Simulation summary

## hexagonal Sn3La5C (space group No. 193)
DFT (r2SCAN) results
tin electric field gradient (Vzz): 16.4 ×10²¹ V/m²
EFG asymmetry (Sn): 0.41
carbon electric field gradient (Vzz): -0.88 ×10²¹ V/m²
EFG asymmetry (C): 0.00

## monoclinic AlNi2Mg2 (space group No. 15)
DFT (r2SCAN) results
magnesium electric field gradient (Vzz): 1.30 ×10²¹ V/m²
EFG asymmetry (Mg): 0.85
magnitude of CQ(Mg): 6.26 MHz
highest nuclear quadrupole resonance frequency of magnesium: 1.70 MHz
nickel electric field gradient (Vzz): -3.51 ×10²¹ V/m²
EFG asymmetry (Ni): 0.43